First-principles data

Calculations on NaCl-type SnSb with DFT-PBEsol yield a unit cell volume (8 atoms) of 225.4 Å³ and a volume per atom of 28.18 Å³. With r2SCAN+rVV10, we obtain for tetragonal MgSb2O4 in P4_2/mbc a unit cell volume (Z = 4) of 422.5 Å³.